Calculated properties

BiCdSe2Br (Pnma, no. 62); r2SCAN+rVV10; E_above_hull: 0.0 meV per atom; cohesion energy: 2.84 eV/atom; crystallographic density Dx: 6.86 g/cm³; formation enthalpy with spin-orbit coupling: -0.636 eV/atom
Sr3Ta6Si4O26 (P-62m, no. 189), nitrogen at the oxygen position, 3g (0.71, 0, 0.5); r2SCAN with HSE06 band edges (remark: further charges may be stable); emission bandwidth at 300 K for electron capture by a center of charge 0: 0.80 eV